Calculated properties

LiY4BiS8 (No. 160) | r²SCAN shifted to the HSE06 gap+SOC | calculated absorption edge offset above E_g: 0.04 eV | photon energy at which the direct absorption coefficient reaches 10 μm⁻¹: 3.18 eV | α_dir(589 nm): 0.00 per μm | ideal solar cell efficiency for a 0.5 μm thick absorber with direct absorption only: 7.8 %
amorphous Hf35La25Y25Ti15 oxide | r²SCAN+rVV10 (remark: a learned potential made the glass) | Cahill-Watson-Pohl minimum thermal conductivity at T = 300 K: 0.89 W/mK | high-temperature limit of the Cahill-Pohl minimum thermal conductivity: 0.98 W/mK | v_L: 4.96 km/s | shear-wave velocity V_S: 2.58 km/s
MnPdAu2 (No. 119) | r²SCAN | DOS at the Fermi level (SOC included): 0.29 per eV per atom
BiRhF6 (R-3) | r²SCAN+SOC | SOC-induced valence-band spin splitting: 0.00 meV | k-linear spin-splitting coefficient of the valence band: 0.00 eV Å | conduction-electron spin splitting: 0.00 meV | linear spin-splitting coefficient of the conduction band: 0.00 eV Å
MgMn2Pd9 (No. 123) | r²SCAN | (ρλ)_max (worst transport axis): 16.7 ×10⁻¹⁶ Ω m²
NaCuF2 (No. 166) | HSE06+D3 | cell volume per atom: 13.9 Å³ per atom
Ca2LaAg9 (No. 166) | r²SCAN | L*: 89 | CIELAB red-green coordinate a*: -2 | colour coordinate b*: 11 | C*_ab: 12
TlBa2CuHgO5 (I4mm) | r²SCAN+U | occupation n_3d per Cu atom: 9.2 | centre of gravity of the occupied Cu 3d states with respect to the Fermi energy: -4.00 eV | occupation n_5d per Hg atom: 9.6 | centre of gravity of the occupied Hg 5d states with respect to the Fermi energy: -7.30 eV | occupation n_2p per O atom: 5.2 | centre of gravity of the occupied O 2p states with respect to the Fermi energy: -2.35 eV
BaAgAsS3 (No. 12), (001)-oriented surface, top layer Ba, then AsS2 | r²SCAN+rVV10 | change in distance of the outermost Ba atoms from the slab midplane on relaxation: -0.39 angstrom
CaPdPt2 (No. 166) | r²SCAN | ε′(633 nm): -10 | Im(ε) at 633 nm: 23
KEr2Cu3Se5 (Cmcm) | r²SCAN shifted to the HSE06 gap (remark: 4f levels left out) | calculated absorption edge offset above E_g: 0.46 eV | photon energy at which the direct absorption coefficient reaches 10 μm⁻¹: 2.82 eV | α_dir(589 nm): 0.00 per μm | ideal solar cell efficiency for a 0.5 μm thick absorber with direct absorption only: 11.7 %
ZrWO5 (No. 85) | r²SCAN+U | ΔE_f: -2.76 eV per atom
Na2LaNpO6 (No. 14) | r²SCAN shifted to the HSE06 gap | long-wavelength index of refraction: 2.03 | high-frequency relative permittivity: 4.13 | optical constant n at 589 nm: 2.10 | long-wavelength birefringence: 0.010 | birefringence Δn at 589 nm: 0.011 | ν_d: 19
CrCoSi (No. 62) | r²SCAN | ΔE_f: -0.38 eV per atom
In7P2As4Sb (R3m), at 2 GPa | r²SCAN | calculated band gap: 0.00 eV
Ca6N3IF2 (P-3m1) | r²SCAN | EFG V_zz (I): 31.3 ×10²¹ V/m² | quadrupole asymmetry parameter for iodine: 0.00 | abs(C_Q) for I: 521 MHz | frequency of the uppermost I NQR line: 156 MHz | EFG V_zz (F): -1.73 ×10²¹ V/m² | quadrupole asymmetry parameter for fluorine: 0.00
CoGaAlO4 (No. 76) | r²SCAN+U shifted to the HSE06 gap | long-wavelength index of refraction: 1.89 | high-frequency relative permittivity: 3.55 | optical constant n at 589 nm: 1.92 | long-wavelength birefringence: 0.005 | birefringence Δn at 589 nm: 0.007 | ν_d: 38
Sr3As4 (No. 43) | r²SCAN+rVV10 | gravimetric heat capacity at constant volume (298 K): 0.300 kJ/(kg K)
Sc3HfN4 (No. 65) | r²SCAN | nearest-neighbour Hf–N distance: 2.22 angstrom | nearest-neighbour Sc–N distance: 2.25 angstrom
RbInP2Se7 (No. 5) | r²SCAN+rVV10 | EFG V_zz (Rb): 3.13 ×10²¹ V/m² | quadrupole asymmetry parameter for rubidium: 0.99 | abs(C_Q) for Rb: 10.1 MHz | frequency of the uppermost Rb NQR line: 5.82 MHz | EFG V_zz (In): -2.48 ×10²¹ V/m² | quadrupole asymmetry parameter for indium: 0.36
C2H15MgNO11S (No. 2) | HSE06 | calculated direct band gap: 7.37 eV | calculated band gap with SOC: 7.35 eV
SrRh6Ge3Si (P-6m2) | r²SCAN | interband part of Im ε(ω) at a photon energy of 3 eV: 13 | interband part of Im ε(ω) at a photon energy of 5 eV: 7.9
Tl4SeS2 (No. 63) | r²SCAN+rVV10 | occupation n_6s per Tl atom: 1.7 | centre of gravity of the occupied Tl 6s states with respect to the Fermi energy: -5.26 eV | occupation n_6p per Tl atom: 1.1 | occupation n_4p per Se atom: 4.4 | centre of gravity of the occupied Se 4p states with respect to the Fermi energy: -2.71 eV | occupation n_3p per S atom: 4.6
Mg2Pd2Zn (No. 71) | HSE06 | bulk modulus: 86 GPa